First-principles data

HSE06 run on C11H11N3O in P21 finished: computed band gap = 3.09 eV
DD-RSH-CAM run on ferroelectric lithium tantalate in R3c, selenium substitutional on lithium, site fraction 1/8 (remark: doubtful) finished: computed widest gap near the Fermi level = 1.950 eV [measured: undoped LiTaO3 (R3c): band gap 4.7 eV]
r2SCAN run on CsAlO2 in Fd-3m, at 300 K finished: frequency below which heat is carried (50%) = 177 cm-1, frequency below which heat is carried (90%) = 415 cm-1
r²SCAN+rVV10 run on Cl8Sn2TlY in P-1 finished: mean Bader charge (Tl) = 0.78 e, mean Bader charge (Y) = 2.19 e, mean Bader charge (Sn) = 1.35 e, mean Bader charge (Cl) = -0.71 e
r2SCAN run on Al5CuMo2 in P4/mmm finished: interband ε2 (3 eV) = 23, interband ε2 (5 eV) = 15
r2SCAN run on D022-Ga3Ti in I4/mmm finished: magnetic moment = 0.00 μB/atom
vdW-DF-C09 run on As3N5 in C2/c, in the P3N5 lattice finished: computed smallest direct gap = 2.789 eV
r2SCAN run on LaLi2NpO2Se2 in P4mm finished: mean Bader charge (Li) = 0.87 e, mean Bader charge (La) = 2.05 e, mean Bader charge (Np) = 2.04 e, mean Bader charge (O) = -1.34 e, mean Bader charge (Se) = -1.57 e
r²SCAN+D4 run on BaBiFSr in P4/nmm finished: volume = 32.7 Å³/atom
r²SCAN shifted to the HSE06 gap run on Cl6LiSc2 in R3 finished: computed onset above band gap = 0.00 eV, onset of direct absorption at 10 per μm = 2.06 eV, efficiency of an ideal solar cell 0.5 μm thick by direct absorption = 25.4 %
r2SCAN run on MnPdSi(20-21) surface in P-62m, terminated by MnSi over MnPd2Si finished: work function = 4.61 eV
HSE06+SOC run on monoclinic BaBiO3 in C2/m finished: undoped conductivity over relaxation time (best conducting, 600 K) = 0.050 ×10¹⁸ per Ω m s, undoped conductivity over relaxation time (best conducting, 900 K) = 0.56 ×10¹⁸ per Ω m s, undoped conductivity over relaxation time (second, 600 K) = 0.034 ×10¹⁸ per Ω m s, undoped conductivity over relaxation time (second, 900 K) = 0.41 ×10¹⁸ per Ω m s, undoped conductivity over relaxation time (third, 600 K) = 0.028 ×10¹⁸ per Ω m s, undoped conductivity over relaxation time (third, 900 K) = 0.36 ×10¹⁸ per Ω m s
r2SCAN run on Dy2Mo3Si4 in P21/c finished: unscreened plasma energy of free electrons = 1.62 eV, least unscreened plasma energy over polarisations = 1.51 eV, lowest plasmon = 18.87 eV, sunlight absorbed by an opaque piece = 48 %, daylight through a 10 nm film = 23 %, width of hyperbolic range = 0.00 eV
r²SCAN+U run on BaFe2CmO5 in P4/mmm finished: mean Bader charge (Ba) = 1.57 e, mean Bader charge (Fe) = 1.59 e, mean Bader charge (Cm) = 2.08 e, mean Bader charge (O) = -1.37 e
r2SCAN run on AuHfPdTi in P4mm finished: resistivity times mean free path along worst axis = 21.0 ×10⁻¹⁶ Ω m²
r2SCAN run on FeHfNb2 in Cmcm finished: electrons per atom (filled shells, Hf 5d) = 3.0, band centre from the Fermi level (filled shells, Hf 5d) = -1.99 eV, electrons per atom (filled shells, Nb 4d) = 4.3, band centre from the Fermi level (filled shells, Nb 4d) = -2.13 eV, electrons per atom (filled shells, Fe 3d) = 6.9, band centre from the Fermi level (filled shells, Fe 3d) = -2.17 eV
r²SCAN+U run on chromium metaphosphate in P21/c finished: mean on site force constant (Cr) = 398 N/m, mean on site force constant (P) = 1039 N/m, mean on site force constant (O) = 408 N/m
r2SCAN run on GeLi2S4Zn in I-42m finished: density = 2.953 g/cm³, mean distance to the nearest neighbour = 2.286 Å, lattice constant a = 5.273 Å, lattice constant c = 11.33 Å, mean distance from the Li site to its 4 nearest neighbours = 2.393 Å [measured: GeLi2S4Zn (α, orthorhombic): density 2.922 g/cm³ (X-ray density)]
r²SCAN+rVV10 run on AuCl6Pa in P-1 finished: energy above hull = 24 meV/atom, cohesive energy = 3.99 eV/atom, density = 4.74 g/cm³, formation energy with spin-orbit coupling = -1.673 eV/atom
r2SCAN run on Li2PbUSe4 in P2/m finished: electron effective mass = 4.50 m_e
r2SCAN run on AuHfIr in I4mm finished: states at the Fermi level per eV per atom of its element (Hf 5d) = 0.42, states at the Fermi level per eV per atom of its element (Ir 5d) = 0.61, states at the Fermi level per eV per atom of its element (Au 5d) = 0.027
r2SCAN run on Ca4RuSn in C2/c finished: mean Bader charge (Ca) = 1.22 e, mean Bader charge (Ru) = -2.23 e, mean Bader charge (Sn) = -2.66 e
r²SCAN+rVV10 run on As2Ca2Sb in P4/mbm (remark: metallic, and in good metals electrons carry most of the heat) finished: bulk over shear modulus = 2.48, longitudinal sound speed = 4.26 km/s, transverse sound speed = 2.18 km/s, mean sound speed = 2.44 km/s, Debye temperature = 250 K, minimum lattice thermal conductivity = 0.57 W/(m K)
r²SCAN+rVV10 run on melt-quenched amorphous Si65H35 (2.146 g/cm3) (remark: a learned potential made the glass; this method failed its lab check; its conductivities tend to be low) finished: Allen-Feldman thermal conductivity at 300 K = 0.553 W/(m K), thermal diffusivity at 300 K = 0.301 mm²/s
r2SCAN run on S3TiY in Pnma finished: states at the Fermi level = 0.15 per eV per atom
r²SCAN+rVV10 run on Y4BiS2 in Cmcm finished: interband ε2 (3 eV) = 7.0, interband ε2 (5 eV) = 6.5
r2SCAN run on Gd2(C2O4)(HPO3)2·4H2O in P-1 finished: bulk over shear modulus = 1.96, longitudinal sound speed = 4.77 km/s, transverse sound speed = 2.63 km/s, mean sound speed = 2.93 km/s, Debye temperature = 397 K, minimum lattice thermal conductivity = 1.2 W/(m K)
r2SCAN run on GdNi3 in R-3m, (0001) surface, ending in half a plane of Ni over Gd finished: moment within spheres of topmost atoms (Gd) = 7.17 μB, moment within spheres of topmost atoms (Ni) = 0.35 μB
TASK run on 14H-silicon carbide finished: computed excess of the least direct gap over the band gap in TASK = 1.22 eV
r2SCAN run on CdGaSbTe in R3m, (11-20) surface, 8.8 Å film finished: surface ionization energy = 5.18 eV
r²SCAN+rVV10 with HSE06 band edges run on Re (0001) contact to single-layer MoTe2 (remark: this method failed a lab check: a barrier's change between two contacts, against spectra) finished: electron barrier = 0.59 eV, hole barrier = 0.786 eV
HSE12s run on ReSn4 in I4/mmm finished: density of states within about 0.4 eV of the Fermi level = 0.240 states/eV per atom